DFT results

## ordered BaAg$_3$In$_{0.5}$Al$_{0.5}$ in C2/m, no. 12
r²SCAN results
energy above the convex hull: 71 meV per atom
cohesive energy E$_c$: 2.94 eV per atom
electronic density of states at the Fermi level N(E$_F$): 0.37 per eV per atom
γ$_{band}$: 4.40 mJ/(mol K²)
density ρ: 6.70 g cm⁻³